{"compound": "Y₄Ga₂O₉", "space_group": "P2₁/c, monoclinic", "method": "DFT-r2SCAN", "Pugh's ductility index (B/G)": 1.88, "longitudinal sound velocity [km s⁻¹]": 6.44, "transverse sound velocity [km s⁻¹]": 3.59, "average sound velocity [km s⁻¹]": 4.00, "T_Debye [K]": 495, "minimum lattice thermal conductivity κ_min [W/(m K)]": 1.3}